First-principles data

compound  symmetry  theory  remark  magnetic moment [μB per formula unit]
Zr2CrN  P63/mmc  optPBE-vdW  not the ground state  2.24
sodium iron double molybdate (NaFeMo2O8)  C2/c  r2SCAN  other calculations of this phase find no net moment  5.00
Sc2VRu5Si2  P4/mbm  r2SCAN  -  0.00
manganese tetraboride (MnB4)  Immm  TM  other calculations of this phase find no net moment  0.58
Mn9Si2Ge  P-3m1  r²SCAN+rVV10  another spin order may be lower  25.06
potassium palladium(II) chloride (K2PdCl4)  P4/mmm  r2SCAN  -  0.00
K2Ba3Nb2Re2O13  Amm2  r2SCAN  -  0.00
Hf2VS2Se4  P-3m1  r²SCAN+D3(BJ)  another spin order may be lower  1.04
MnPdPtO6  P-31m  r²SCAN+rVV10  not the ground state  3.00
Pb3Cr2(PO4)4  P21/c  r²SCAN+U  -  0.00
MgPd4H4  I4/m  r2SCAN  -  0.00
K2La2IrO7  R-3c  r2SCAN  -  0.00
Cr3FeS4  I-42m  HISS  another spin order may be lower  14.0
Tl2SeCl6  Fm-3m  r²SCAN+rVV10  -  0.00
1T-chromium diselenide  -  r²SCAN+rVV10  -  2.32
Hf2TiVO8  Imm2  TPSS  another spin order may be lower  1.00
V5Ni4P4  I4/m  r2SCAN  -  0.00
LaFeGe  I41md  r2SCAN  not the ground state  2.77
TiV4WB2  Amm2  r2SCAN  the magnetic order is undecided  0.00
Sc2RuSi  Fm-3m  r2SCAN  -  0.00
NaTl3Te4  I422  r²SCAN+rVV10  -  0.00
Hf2V2CN3  P4/mmm  r²SCAN+SOC  doubtful; another spin order may be lower  3.12
K2Cd(O2)(SeO4)2  P-1  r2SCAN  -  2.00
wolframite-type nickel(II) molybdate  -  r2SCAN  not the ground state  2.00
HfMn3Ga8  P3m1  r2SCAN  another spin order may be lower  11.21
KMgP  P4/nmm  HSE06  -  0.00
LiAcH3  Pm-3m  r2SCAN  -  0.2
HfTaNbVO8  Cmm2  PBE  another spin order may be lower  3.00
NiBi2SiO6  R3  PBEsol  another spin order may be lower  2.0
La2Au2Pb  P4/mbm  PBE  -  0.00
tungstic oxide (WO3)  P212121  r2SCAN  -  0.00
Ni2Fe  P2/m  WC  -  3.94